{"formula": "AlNbO4", "sg": "Pbcn", "xc": "r2SCAN", "theoretical E_gap [eV]": 3.20}
{"formula": "scandium mercury antimonide Sc₂Hg₃Sb₄", "sg": "#215", "xc": "HSE06", "theoretical E_gap [eV]": 0.95}
{"formula": "TaNbO₂Br₄I₂", "sg": "#8", "xc": "rVV10", "theoretical E_gap [eV]": 0.90}
{"formula": "InGa2B2Sb5", "sg": "R3m", "case": "at 1.5 GPa", "xc": "HSE06", "theoretical E_gap [eV]": 0.00}
{"formula": "IrMgIn3", "sg": "Pm-3m", "case": "on the lattice of CoMgIn3", "xc": "r2SCAN", "theoretical E_gap [eV]": 0.00}
{"formula": "gold bismuth selenide Au₃BiSe₄", "sg": "#121", "xc": "MVS", "theoretical E_gap [eV]": 0.00}
{"formula": "C₄H₆NiO₆", "sg": "#14", "xc": "HSE06", "theoretical E_gap [eV]": 5.76}
{"formula": "Ti2Ta5Hf", "sg": "I4/mmm", "xc": "HSE06", "theoretical E_gap [eV]": 0.00}
{"formula": "Ti₂VNi₃ intermetallic", "sg": "#166", "case": "uniaxial strain ∥ [1-100]: -2%", "xc": "LDA", "theoretical E_gap [eV]": 0.00}
{"formula": "Sn₂Te₂Se", "sg": "#12", "xc": "r2SCAN+rVV10", "theoretical E_gap [eV]": 0.00}
{"formula": "SnGeAs₂", "sg": "#122", "xc": "HSE06", "theoretical E_gap [eV]": 0.00}
{"formula": "Ga₂Te₂S", "sg": "#44", "xc": "r2SCAN+rVV10", "theoretical E_gap [eV]": 1.72}